Q: What does DD-RSH-CAM give for an Al-on-Hf substitution in HfGe₂O₆ [C2/c, no. 15]?
A: The donor level (0/1+) above Ev is 2.54 eV, the donor level (0/1+) below Ec is 5.60 eV, the acceptor level (1-/0) above Ev is 2.88 eV and the acceptor level (1-/0) below Ec is 5.26 eV.

Task: estimate the r²SCAN result for Sc₃MgIr₄ [R-3m, no. 166].
Answer: theoretical fundamental gap including spin–orbit effects 0.00 eV

Q: What does r²SCAN give for MgHf₂In₅ [Pbam, no. 55]?
A: The principal component of the electric field gradient at the magnesium site is 1.12 ×10²¹ V/m², the Mg quadrupolar asymmetry parameter ηQ is 0.28, the Mg quadrupolar coupling constant CQ (absolute value) is 5.39 MHz, the highest zero-field quadrupole resonance frequency of the Mg nuclei is 1.59 MHz, the principal component of the electric field gradient at the hafnium site is 1.04 ×10²¹ V/m² and the Hf quadrupolar asymmetry parameter ηQ is 0.49.

Q: What does r²SCAN give for Ir₂VGa [I4/mmm, no. 139]?
A: The principal component of the electric field gradient at the vanadium site is 3.58 ×10²¹ V/m², the V quadrupolar asymmetry parameter ηQ is 0.00, the V quadrupolar coupling constant CQ (absolute value) is 4.50 MHz, the highest zero-field quadrupole resonance frequency of the V nuclei is 0.964 MHz, the principal component of the electric field gradient at the gallium site is 1.13 ×10²¹ V/m² and the Ga quadrupolar asymmetry parameter ηQ is 0.00.

Q: What does LDA give for YAl₂GaN₄ [Pm, no. 6] (remark: doubtful: it includes the strain energy of another functional's geometry)?
A: The heat of formation is -1.40 eV atom⁻¹.

Task: estimate the r2SCAN and r2SCAN+rVV10 result for Bi2O2(TeO3) [Aem2].
Answer: na 2.240, nb 2.266 and refractive index nc (E ∥ c) 2.305
As measured, it has a refractive index of 2.36 (smirnite, at 589 nm, middle principal value) and a refractive index of 2.46 (smirnite, at 589 nm, greatest principal value).

Task: estimate the r²SCAN result for Ti₃Nb₃Sb₂ [R32, no. 155].
Answer: occupation n_5p per Sb atom 3.6 and centre of gravity of the occupied Sb 5p states with respect to the Fermi energy -4.12 eV

Q: What does r2SCAN+rVV10 with HSE06 band edges give for a Se-on-Mo antisite in 2H-molybdenum diselenide (remark: further charges may be stable)?
A: The zero-phonon line for hole capture in charge state -1 is 0.75 eV, the relaxation energy for hole capture in charge state -1 is 0.03 eV, the peak emission energy Eem for hole capture at charge -1 (if radiative) is 0.72 eV and the emission linewidth at room temperature for hole capture by the -1 charge state is 0.09 eV.

Task: estimate the r2SCAN+rVV10 result for C₁₂H₁₈ClIrO [P-1, no. 2].
Answer: occupation n_5d per Ir atom 7.4, occupied Ir 5d band center relative to the valence band maximum -2.76 eV, occupation n_1s per H atom 0.7, occupied H 1s band center relative to the valence band maximum -5.19 eV, occupation n_2p per C atom 2.9 and occupied C 2p band center relative to the valence band maximum -5.18 eV

Q: What does r²SCAN give for NdP₃O₉·3H₂O [P-6, no. 174]?
A: The C11 is 68.5 GPa, the C12 is 8.0 GPa, the C13 is 41.6 GPa, the C33 is 151 GPa and the C44 is 6.3 GPa.

Q: What does r²SCAN give for YZn5 [P6/mmm]?
A: The imaginary dielectric function ε2 (interband only) at 0.5 eV is 55, the imaginary dielectric function ε2 (interband only) at 0.75 eV is 35, the imaginary dielectric function ε2 (interband only) at 1 eV is 31, the imaginary dielectric function ε2 (interband only) at 1.25 eV is 34, the imaginary dielectric function ε2 (interband only) at 1.5 eV is 30 and the imaginary dielectric function ε2 (interband only) at 2 eV is 15.

Task: estimate the r²SCAN result for TaCoSi [Pnma, no. 62].
Answer: D_calc 11.38 g/cm3, energy relative to competing phases -119 meV/atom, atomization energy per atom 6.46 eV atom⁻¹ and DOS at the Fermi level 0.22 per eV per atom